Calculated properties

compound  symmetry  functional  bare Drude plasma energy [eV]  smallest principal Drude plasma energy ħω_p [eV]  lowest plasmon energy [eV]  α$_s$ (opaque sample) [%]  daylight transmission at 10 nm thickness [%]  spectral width of the hyperbolic regime [eV]
PtSn2Bi2Se2  C2/m  r2SCAN+rVV10  3.33  2.16  15.94  46  19  0.00